{"compound": "ZnBeGe2N4", "space_group": "I-4", "system": "electrons", "method": "HSE06+SOC", "Seebeck coefficient at 900 K and a carrier concentration of 1e+18 cm⁻³ [uV/K]": -473, "Seebeck coefficient at 900 K and a carrier concentration of 1e+19 cm⁻³ [uV/K]": -278, "Seebeck coefficient at 900 K and a carrier concentration of 1e+20 cm⁻³ [uV/K]": -112}
{"compound": "C16H16N2Se4", "space_group": "P-1, triclinic", "system": "on the lattice of C16H16N2S4", "method": "vdW-DF3-opt1", "computed min. direct gap [eV]": 1.234}
{"compound": "sodium thallium plutonium oxide (Na2TlPuO6)", "space_group": "P21/c, monoclinic", "method": "DFT (r2SCAN)", "CBM effective mass [mₑ]": 2.60}
{"compound": "intermetallic Pd6AuSn", "space_group": "C2/m, monoclinic", "method": "DFT (r2SCAN)", "real part of the dielectric function at 633 nm": -8.6, "imaginary permittivity ε″ at 633 nm": 20}
{"compound": "intermetallic BaIrSn2", "space_group": "Cmcm, orthorhombic", "method": "DFT (r2SCAN)", "second-order elastic constant C11 [GPa]": 131, "second-order elastic constant C12 [GPa]": 37.7, "second-order elastic constant C13 [GPa]": 71.1, "second-order elastic constant C22 [GPa]": 77.3, "second-order elastic constant C23 [GPa]": 39.8, "second-order elastic constant C33 [GPa]": 111}
{"compound": "Ni2Ba2ClF7", "space_group": "P21/m, monoclinic", "system": "at 300 K", "method": "r2SCAN+U", "κL along a in a single 100 nm grain [W/mK]": 1.0, "κL along b in a single 100 nm grain [W/mK]": 1.9, "c-axis κph within one 100 nm crystallite [W/mK]": 1.3}
{"compound": "barium iron niobium oxide (Ba2FeNbO6)", "space_group": "Fm-3m, cubic", "method": "r2SCAN+U and HSE06", "centre of the most intense infrared absorption band [cm⁻¹]": 165, "intensity of the strongest IR band [km/mol]": 9604, "sum of infrared (IR) band intensities [km/mol]": 15405, "wavenumber of the highest-lying longitudinal polar phonon [cm⁻¹]": 692}
{"compound": "rubidium silver thorium oxide (Rb2Ag2ThO4)", "space_group": "C2/m, monoclinic", "method": "DD-r2SCANH", "computed E_gap [eV]": 4.35}
{"compound": "cesium bismuth vanadium chloride (CsBiVCl6)", "space_group": "P312, trigonal", "method": "hybrid DFT (HSE06)", "computed lowest direct bandgap [eV]": 3.22, "computed band gap in the presence of spin-orbit coupling [eV]": 2.16}
{"compound": "intermetallic BaMg4Au2", "space_group": "P42/mnm, tetragonal", "method": "DFT (r2SCAN)", "magnitude of the Mg quadrupole coupling constant [MHz]": 5.04, "highest ν_NQR(Mg) [MHz]": 1.40}
{"compound": "orthorhombic Mo3Al2O12", "system": "hole carriers", "method": "r2SCAN+SOC", "Seebeck coefficient at 900 K and a carrier concentration of 1e+18 cm⁻³ [uV/K]": 823, "Seebeck coefficient at 900 K and a carrier concentration of 1e+19 cm⁻³ [uV/K]": 625, "Seebeck coefficient at 900 K and a carrier concentration of 1e+20 cm⁻³ [uV/K]": 427, "Seebeck coefficient at 900 K and a carrier concentration of 1e+21 cm⁻³ [uV/K]": 232}
{"compound": "GaN/a-La0.8Zn0.2O1.4 interface", "method": "dielectric-dependent PBE0", "remark": "a learned potential made the glass", "computed gate dielectric bandgap [eV]": 4.823}
{"compound": "lanthanum yttrium silicide (LaY9Si8)", "space_group": "P21, monoclinic", "method": "DFT (r2SCAN)", "V/N [Å3/atom]": 23.8}
{"compound": "intermetallic BaLaAu2", "space_group": "P21/m, monoclinic", "method": "DFT (r2SCAN)", "CIE L*": 77, "CIELAB a*": -2, "color parameter b*": 21, "CIELAB chroma C*": 21}
{"compound": "NiIn2Se4", "space_group": "P1", "method": "r2SCAN+rVV10", "θCW [K]": -83}
{"compound": "BaIrRhO6", "space_group": "P312", "method": "DFT-PBEsol", "formation enthalpy [eV/atom]": -1.33}